Calculated properties

| Compound | Space group | Method | Result |
|---|---|---|---|
| TlAg4Se3 | #123 | DFT-r2SCAN | unit-cell volume (Z = 1) 189.5 Å³; volume per atom 23.69 Å³ |
| Ni3P | R3 | DFT-PBEsol | unit cell volume (hexagonal axes) 510.7 Å³; number of formula units Z 12 |